DFT (PBEsol) predicts that ScNi (Pm-3m) (under 12 GPa pressure) has a coefficient of linear expansion at room temperature averaged over the three principal axes of 7.695 ×10⁻⁶ K⁻¹, a macroscopic Grüneisen parameter at room temperature of 1.360, a heat capacity at room temperature under constant pressure of 47.78 J/(mol K) and a standard entropy at 298.15 K of 63.18 J/(mol K).
DFT (PBEsol) gives Ba (Im-3m) a coefficient of linear expansion at room temperature averaged over the three principal axes of 19.64 ×10⁻⁶ K⁻¹, a macroscopic Grüneisen parameter at room temperature of 0.727, a heat capacity at room temperature under constant pressure of 26.04 J/(mol K) and a standard entropy at 298.15 K of 62.60 J/(mol K). Experiment gives Ba (Im-3m) a linear thermal expansion coefficient of 18 10⁻⁶/K (273 to 373 K), a Grüneisen parameter of 0.9 (298 K, approximate), a heat capacity of 28.07 J/(mol K) (bcc, 298 K) and a standard entropy of 62.8 J/(mol K) (bcc, 298 K).
DFT (PBEsol) predicts that InP has a coefficient of linear expansion at room temperature averaged over the three principal axes of 4.455 ×10⁻⁶ K⁻¹, a macroscopic Grüneisen parameter at room temperature of 0.605, a heat capacity at room temperature under constant pressure of 45.32 J/(mol K) and a standard entropy at 298.15 K of 64.54 J/(mol K). In experiments on it, the linear thermal expansion coefficient is 4.5 10⁻⁶/K (300 K), the Grüneisen parameter is 0.6 (high-temperature value, thermal expansion), the heat capacity is 45.2 J/(mol K) (zincblende, 300 K, labelled c_v) and the standard entropy is 59.75 J/(mol K) (298 K).
PET-OMAD-S (machine-learned potential) predicts that Nb7Au (Im-3m) has a coefficient of linear expansion at room temperature averaged over the three principal axes of 8.264 ×10⁻⁶ K⁻¹, a macroscopic Grüneisen parameter at room temperature of 1.777, a heat capacity at room temperature under constant pressure of 193.84 J/(mol K) and a standard entropy at 298.15 K of 289.76 J/(mol K).
PET-OMAD-S (machine-learned potential) predicts that NaInSe2 (C2/m) has a coefficient of linear expansion at room temperature averaged over the three principal axes of 20.00 ×10⁻⁶ K⁻¹, a macroscopic Grüneisen parameter at room temperature of 1.391, a heat capacity at room temperature under constant pressure of 99.12 J/(mol K) and a standard entropy at 298.15 K of 163.12 J/(mol K).
DFT (PBEsol) gives chalcopyrite AgAlS2 a coefficient of linear expansion at room temperature averaged over the three principal axes of 4.482 ×10⁻⁶ K⁻¹, a macroscopic Grüneisen parameter at room temperature of 0.569, a heat capacity at room temperature under constant pressure of 87.92 J/(mol K) and a standard entropy at 298.15 K of 124.64 J/(mol K).
PET-OMAD-S (machine-learned potential) gives rock-salt SrTe (Fm-3m) a coefficient of linear expansion at room temperature averaged over the three principal axes of 14.00 ×10⁻⁶ K⁻¹, a macroscopic Grüneisen parameter at room temperature of 1.228, a heat capacity at room temperature under constant pressure of 49.70 J/(mol K) and a standard entropy at 298.15 K of 92.08 J/(mol K).
DFT (PBEsol) gives zircon-type ScPO4 (I4_1/amd) a coefficient of linear expansion at room temperature averaged over the three principal axes of 5.381 ×10⁻⁶ K⁻¹, an in-plane (⊥ c) coefficient of linear thermal expansion at room temperature of 5.405 ×10⁻⁶ K⁻¹, a linear thermal expansivity along c at room temperature of 5.333 ×10⁻⁶ K⁻¹, a macroscopic Grüneisen parameter at room temperature of 0.999, a heat capacity at room temperature under constant pressure of 98.52 J/(mol K) and a standard entropy at 298.15 K of 83.76 J/(mol K). Measurements on it find a linear thermal expansion coefficient of 5.5 10⁻⁶/K (zircon, 293 to 1473 K, average over axes, high-temperature XRD), a linear thermal expansion coefficient of 8.4 10⁻⁶/K (zircon, along c, 293 to 1473 K, high-temperature XRD) and a heat capacity of 93.05 J/(mol K) (298 K).